DFT results

Q: What does r2SCAN meta-GGA give for BaB2O4 (Pbcn)?
A: The highest polar longitudinal optical phonon frequency is 1560 cm^-1.

Q: What does r2SCAN and r2SCAN+rVV10 give for PdGeS3 (C2/m)?
A: The highest polar longitudinal optical phonon frequency is 428 cm^-1.

Q: What does r2SCAN+U and HSE06 give for Ba3Fe3TaSi2O14 (P321)?
A: The highest polar longitudinal optical phonon frequency is 1014 cm^-1.

Q: What does r2SCAN meta-GGA give for silinaite (NaLiSi2O5·2H2O)?
A: The highest polar longitudinal optical phonon frequency is 3644 cm^-1.

Task: estimate the r2SCAN and HSE06 result for GdMoO4F (P21/c).
Answer: highest polar longitudinal optical phonon frequency 993 cm^-1

Q: What does r2SCAN and r2SCAN+rVV10 give for WTe2 (R3m)?
A: The highest polar longitudinal optical phonon frequency is 246 cm^-1.

Task: estimate the r2SCAN and r2SCAN+rVV10 result for AgPSe3 (C2/m).
Answer: highest polar longitudinal optical phonon frequency 466 cm^-1

Task: estimate the r2SCAN+U and HSE06 result for Fe2GeO5 (P-1).
Answer: highest polar longitudinal optical phonon frequency 851 cm^-1

Task: estimate the r2SCAN meta-GGA result for scotlandite (PbSO3).
Answer: highest polar longitudinal optical phonon frequency 1004 cm^-1

Task: estimate the r2SCAN meta-GGA result for Ag2Ga2GeO6 (C2/m).
Answer: highest polar longitudinal optical phonon frequency 705 cm^-1

Q: What does r2SCAN and r2SCAN+rVV10 give for Tl3SbS3 (R3m)?
A: The highest polar longitudinal optical phonon frequency is 332 cm^-1.

Task: estimate the r2SCAN meta-GGA result for AgAlSi3O8 (P-1).
Answer: highest polar longitudinal optical phonon frequency 1220 cm^-1

Q: What does r2SCAN meta-GGA give for NaBa4CuO4(CO3)2 (I-42m)?
A: The highest polar longitudinal optical phonon frequency is 1482 cm^-1.

Task: estimate the r2SCAN and HSE06 result for PdGaF6 (P-1).
Answer: highest polar longitudinal optical phonon frequency 652 cm^-1

Task: estimate the r2SCAN and r2SCAN+rVV10 result for Ba3SnP3 (P21/c).
Answer: highest polar longitudinal optical phonon frequency 339 cm^-1

Task: estimate the r2SCAN+U and PBEsol+U result for FeIn2O4 (I41/amd).
Answer: highest polar longitudinal optical phonon frequency 571 cm^-1

Task: estimate the r2SCAN+U and HSE06 result for BaNiF5 (P212121).
Answer: highest polar longitudinal optical phonon frequency 656 cm^-1

Task: estimate the r2SCAN and r2SCAN+rVV10 result for Cs2PtI6 (Fm-3m).
Answer: highest polar longitudinal optical phonon frequency 179 cm^-1

Task: estimate the r2SCAN+U and HSE06 result for MgFeGe2O6 (C2/c).
Answer: highest polar longitudinal optical phonon frequency 886 cm^-1

Task: estimate the r2SCAN meta-GGA result for MoO3 (Cmcm).
Answer: highest polar longitudinal optical phonon frequency 996 cm^-1

Task: estimate the r2SCAN meta-GGA result for MgAl4S7 (Pmn21).
Answer: highest polar longitudinal optical phonon frequency 534 cm^-1

Q: What does r2SCAN and r2SCAN+rVV10 give for CuAuGa2Te4 (I-4)?
A: The highest polar longitudinal optical phonon frequency is 218 cm^-1.

Q: What does r2SCAN meta-GGA give for ordered Ge0.125Si0.875 (P-43m)?
A: The highest polar longitudinal optical phonon frequency is 507 cm^-1.

Task: estimate the r2SCAN meta-GGA result for hexagonal Y(OH)3 (P63/m).
Answer: highest polar longitudinal optical phonon frequency 3803 cm^-1